Calculated properties

Compound, Space group, Case, Method, Remark, Result
Ga4 Ru3 Y2, No. 69, -, DFT-r2SCAN, -, modulus of rigidity 37.9 GPa; elastic modulus (E) 102 GPa; lateral contraction ratio ν 0.35; density ρ 7.81 g/cm3; bulk modulus (K) 113 GPa; universal elastic anisotropy index 2.1
O4 Sb1 Y1, No. 88, -, DFT-r2SCAN, -, energy above the convex hull 55 meV per atom; cohesive energy 5.58 eV per atom; density ρ 6.04 g/cm3; SOC-corrected formation energy -2.569 eV per atom
As1 In3 P2, No. 31, -, PET-OMAD-S (machine-learned potential), -, ΔHf -0.20 eV per atom
Li1 Lu1 Pd1 Si1, No. 216, -, DFT-r2SCAN, -, ΔHf -0.72 eV per atom
Ag2 Ru1 Zn5, No. 139, -, DFT-r2SCAN, -, imaginary part of the interband dielectric function at 3 eV 16; imaginary part of the interband dielectric function at 5 eV 7.8
Al2 Mg1 O6 Ti1, No. 146, "magnesium-on-aluminum antisite (MgAl), Wyckoff site 3a, (x, y, z) = (0, 0, 0.71), atomic chemical potentials minimizing the defect formation energy", r2SCAN with HSE06 band edges, further charges may be stable, "formation energy (charge 0, Fermi level at VBM) 1.74 eV; formation energy (charge -1, Fermi level at VBM) 2.99 eV"
FeS6F2, P-1, -, r2SCAN+rVV10, -, net magnetic moment μ 0.00 Bohr magnetons per atom
HfAu4Al2, R-3m, -, DFT-r2SCAN, -, C_abs/V of a small sphere in water (400–700 nm) 22 μm²/μm³; C_abs/V of a small sphere in water (700–1350 nm) 3.9 μm²/μm³
ordered CdPbS₁.₅Se₀.₅, No. 25, -, PET-MAD-S 1.6 (machine-learned potential), -, ΔHf -0.59 eV per atom
Cu1 Sc1 Y2, No. 62, -, DFT-r2SCAN, -, resistivity–mean free path product along the worst axis 91.2 ×10⁻¹⁶ Ω m²
CsMo30Sb12P24, Pmm2, -, r2SCAN+rVV10, -, density ρ 6.76 g/cm3; energy relative to competing phases 49 meV per atom; cohesive energy 4.97 eV per atom; total DOS at the Fermi energy 0.51 per eV per atom
Ag3 In1 O8 P2, No. 12, -, DFT-r2SCAN, -, V/N 12.7 Å3/atom